Compound	Symmetry	Functional	Result
Mn₂Ni₉Pd	P4/mmm	r2SCAN meta-GGA	site-projected magnetic moment of Mn 3.57 Bohr magnetons; site-projected magnetic moment of Pd 0.27 Bohr magnetons
RbSrMnBr5	C2/c	r²SCAN+U+rVV10	site-projected magnetic moment of Mn 4.44 Bohr magnetons
Rb2EuCuCl6	I4/mmm	r²SCAN+rVV10	site-projected magnetic moment of Eu 6.45 Bohr magnetons; site-projected magnetic moment of Cu -0.37 Bohr magnetons
C20H28CoNa2O26	P-1	r²SCAN+U+rVV10	site-projected magnetic moment of Co 2.64 Bohr magnetons
FePd₈Au₂	C2/m	r2SCAN meta-GGA	site-projected magnetic moment of Fe 3.63 Bohr magnetons; site-projected magnetic moment of Au 0.04 Bohr magnetons
Na3Np2VN6	C2/m	r2SCAN meta-GGA	site-projected magnetic moment of Np 1.46 Bohr magnetons; site-projected magnetic moment of V 1.18 Bohr magnetons
K2RhBr2Cl4	I4/mmm	r²SCAN+rVV10	site-projected magnetic moment of Rh 0.50 Bohr magnetons; site-projected magnetic moment of Br 0.09 Bohr magnetons; site-projected magnetic moment of Cl 0.03 Bohr magnetons
TlAuVCl6	P1	r²SCAN+U+rVV10	site-projected magnetic moment of V 1.02 Bohr magnetons